First-principles data

| Compound | Symmetry | Theory | Remark | Bulk over shear modulus | Longitudinal sound speed [km/s] | Transverse sound speed [km/s] | Mean sound speed [km/s] | Debye temperature [K] | Minimum lattice thermal conductivity [W/(m K)] |
|---|---|---|---|---|---|---|---|---|---|
| AgRhYLa | F-43m | DFT (r2SCAN) | metallic, and in good metals electrons carry most of the heat | 4.98 | 3.65 | 1.45 | 1.65 | 171 | 0.44 |